Q: What does r2SCAN give for Mn2 Se4 Ti1 in #8?
A: The heat of formation is -1.05 eV per atom.

Task: estimate the r2SCAN+rVV10 result for CsInCl2F2 in P4/mmm.
Answer: effective mass of electrons 0.43 m_e

Task: estimate the r2SCAN+D3(BJ) result for Al1 P1 S2 Se2 in #5.
Answer: mean atomic volume 24.0 Å³ per atom

Q: What does r2SCAN+D3(BJ) give for C8H6Se2 in P21/c?
A: The mean atomic volume is 12.0 Å³ per atom.

Q: What does r2SCAN+SOC give for positive charge carriers (holes) in Se4 Si1 Zn2 in #121?
A: The S (300 K, doping 1e+18 cm⁻³) is 638 uV/K, the S (300 K, doping 1e+19 cm⁻³) is 443 uV/K, the S (300 K, doping 1e+20 cm⁻³) is 268 uV/K and the S (300 K, doping 1e+21 cm⁻³) is 132 uV/K.

Q: What does HSE06 give for SrZrTeO6 in P312?
A: The total magnetic moment per atom is 0.00 μ_B/atom.

Q: What does r2SCAN+SOC give for positive charge carriers (holes) in F6 Pa1 Rb1 in #67 (remark: The holes are so heavy that they may hop rather than move in bands, which the calculation assumes)?
A: The maximum PF/τ at room temperature is 4.7 ×10¹⁰ W/(m K² s), the maximum PF/τ at 600 K is 5.2 ×10¹⁰ W/(m K² s) and the maximum PF/τ at 900 K is 5.7 ×10¹⁰ W/(m K² s).

Q: What does r2SCAN+rVV10 give for Cu1 Hg1 I2 in #10?
A: The Bader partial charge averaged over Cu sites is 0.38 e, the Bader partial charge averaged over Hg sites is 0.29 e and the Bader partial charge averaged over I sites is -0.33 e.

Q: What does r2SCAN give for Pd6 Sb2 Se1 in #189?
A: The mean atomic volume is 17.0 Å³ per atom.

Task: estimate the PBEsol result for Ge6 Hf1 Ta1 Ti1 in #3 (at a pressure of 4.5 GPa).
Answer: mean density of states in a window of roughly ±0.2 eV centred on E_F 0.290 states/eV per atom

Q: What does r2SCAN+rVV10 with HSE06 band edges give for the Ru interstitial in galena (lead monosulfide) in #225 (remark: further charges may be stable)?
A: The (2+/3+) defect level above the top of the valence band is 0.23 eV, the (2+/3+) defect level below the bottom of the conduction band is 0.57 eV, the (1+/2+) defect level above the top of the valence band is 0.46 eV and the (1+/2+) defect level below the bottom of the conduction band is 0.35 eV.

Task: estimate the r2SCAN result for Cd2 Se3 Te1 Zn2 in #5 (under biaxial strain of -1% in the (001) plane).
Answer: effective mass of electrons 0.11 m_e

Q: What does r2SCAN+U give for SrAg2MnV2O8 in C2/c?
A: The energy above the convex hull is 23 meV per atom and the theoretical density is 5.18 g/cc.

Q: What does r2SCAN+rVV10 and r2SCAN give for Ba1 Mg1 Sn1 Te3 in #11?
A: The wavenumber of the most intense infrared band is 87 1/cm, the infrared intensity I_IR of the strongest IR-active phonon is 206 km/mol, the IR intensity summed over all modes is 1435 km/mol and the largest ω_LO among the polar modes is 293 1/cm.

Task: estimate the r2SCAN+U result for Al1 Fe1 O4 Zn1 in #74.
Answer: rms displacement of Al along the a axis at 298 K 0.065 Å, RMS atomic displacement (Al, b axis, 298 K) 0.059 Å, u_rms,∥c(Al, 298 K) 0.060 Å, rms displacement of O along the a axis at 298 K 0.066 Å, RMS atomic displacement (O, b axis, 298 K) 0.065 Å and u_rms,∥c(O, 298 K) 0.065 Å

Task: estimate the HSE06 result for Gd at the La position in melt-quenched amorphous La0.1818Si0.1818O0.6364 (mean value for the sites sampled) (remark: this method failed its lab check; a learned potential made the glass).
Answer: (0/1+) defect level above the top of the valence band 0.91 eV and (0/1+) defect level below the bottom of the conduction band 4.92 eV